Calculated properties

CaMgAsI (space group #25) / PBE+D3(BJ) / cell volume V 143.8 Å³ / number of formula units Z 1
TiW2Rh9 (space group #123) / r2SCAN meta-GGA / cell volume V (Z = 1) 168.6 Å³